DFT results

When Ti3Al (P63/mmc) is calculated with PET-MAD-S 1.6 (machine-learned potential), the volume of the conventional unit cell is 133.3 Å³ and the number of atoms in the cell is 8.

When ScAgTi2O6 (#121) is calculated with PBEsol, the unit cell volume is 213.1 Å³, the number of atoms in the cell is 20 and the volume per atom is 10.66 Å³.

When Hf2TaC3 (#139) is calculated with HSE06, the unit cell volume (12 atoms) is 143.1 Å³.

We ran r2SCAN+SOC on LiCaGa (#187) and found that its volume of the unit cell (Z = 3) is 209.6 Å³ and its volume per atom is 23.29 Å³.

When Si3GeSn2 (P3m1) is calculated with PBEsol, the unit cell volume is 148.1 Å³ and the number of formula units Z is 1.

We ran r2SCAN+rVV10 on Cu4Sn7S16 (#166) and found that its unit-cell volume (hexagonal axes, Z = 3) is 1707 Å³.

When CaLaPd2Sb2 (P-3m1) is calculated with PBEsol, the conventional cell volume (6 atoms) is 143.8 Å³.

When cubic SrTiO3 (Pm-3m) is calculated with PBEsol, the unit cell volume (Z = 1) is 59.00 Å³ and the volume per atom is 11.80 Å³.

We ran PBEsol+D3 on Al3P2As (#156) and found that its unit cell volume is 126.0 Å³ and its number of atoms in the cell is 6.

When HgPtSe (#216) is calculated with r2SCAN+rVV10, the cell volume is 253.2 Å³, the number of atoms in the cell is 12 and the volume per atom is 21.10 Å³.

We ran LDA on CaZnAl2 (#166) and found that its cell volume V (hexagonal axes, Z = 3) is 244.3 Å³ and its volume per atom is 20.36 Å³.

We ran PBEsol on CuTi4Al5 (#123) and found that its cell volume V is 152.0 Å³ and its number of atoms in the cell is 10.

We ran MACE-MPA-0 (machine-learned potential) on Au5Pt3 (#123) and found that its cell volume V is 136.7 Å³ and its number of formula units Z is 1.

We ran PBEsol on CaY2Ag6 (P6/mmm) and found that its unit cell volume (9 atoms) is 192.2 Å³ and its volume per atom is 21.35 Å³.

When Mg3PtZn2 (#123) is calculated with PBEsol, the unit-cell volume is 99.40 Å³, the number of atoms in the cell is 6 and the volume per atom is 16.57 Å³.

When ZrSiC2 (#31) is calculated with PBEsol, the volume of the conventional unit cell is 91.91 Å³ and the number of atoms in the cell is 8.

We ran r2SCAN+rVV10 on KNa2BiTe3 (P213) and found that its unit-cell volume (28 atoms) is 936.6 Å³.

When Co3OsAl4 (Im-3m) is calculated with LDA, the conventional cell volume (Z = 2) is 186.5 Å³.

We ran CHGNet 0.3.0 (machine-learned potential) on Sr2FeZnO6 (Fm-3m) (remark: doubtful: the cell's symmetry or starting geometry may have kept it from a lower structure) and found that its unit cell volume (Z = 4) is 487.0 Å³ and its volume per atom is 12.17 Å³.

We ran PBE on SrLaZnNbO6 (F-43m) and found that its volume of the conventional unit cell is 523.5 Å³ and its number of formula units Z is 4.

When Rb2TiCl4Br2 (#139) is calculated with LDA, the unit-cell volume is 466.6 Å³ and the number of formula units Z is 2.

When RbV2O5 (Pmmn) is calculated with PBEsol, the unit cell volume is 246.2 Å³ and the number of formula units Z is 2.

When BeTe (#216) is calculated with PBEsol, the unit cell volume (8 atoms) is 176.6 Å³.

When LaCuSn3 (I4mm) is calculated with vdW-DF-cx, the unit cell volume is 251.4 Å³ and the number of atoms in the cell is 10.